Simulation summary

At the MACE-MPA-0 (machine-learned potential) level, rhombohedral BiFe2AlO6 (space group R3) shows a volume of the unit cell (hexagonal axes) of 344.8 Å³ and a number of formula units Z of 3.

According to r2SCAN, monoclinic AgTe3 (space group C2) has a volume of the conventional unit cell (Z = 4) of 546.2 Å³.